First-principles data

With r2SCAN+rVV10, we obtain for ordered CsW1.5Mo1.5Te1.5Se1.5 (space group P-6) a conventional cell volume (14 atoms) of 386.7 Å³.
With PBEsol, we obtain for NaMoIn2F6 (space group P4/mmm) a conventional cell volume (10 atoms) of 157.4 Å³.
With PBE, we obtain for InAuHf (space group F-43m) a conventional cell volume of 272.0 Å³ and a number of formula units Z of 4.
With r²SCAN, we obtain for ordered ScAl0.5Ga0.5WO6 (space group P-3) a conventional cell volume of 190.6 Å³ and a number of atoms in the cell of 18.
With PBE, we obtain for AlRbF4 (space group P4/mbm) a conventional cell volume of 175.7 Å³ and a number of formula units Z of 2.
Calculations on ordered Ga0.5Al0.5Sb (space group P-4m2) with MACE-MPA-0 (machine-learned potential) yield a conventional cell volume (4 atoms) of 119.4 Å³.
With OFR2, we obtain for L12-ordered Cu3Ag a conventional cell volume of 50.92 Å³ and a number of formula units Z of 1.
Calculations on GaCeO3 (space group Pnma) with SevenNet-l3i5 (machine-learned potential) yield a conventional cell volume (20 atoms) of 241.9 Å³ and a volume per atom of 12.10 Å³.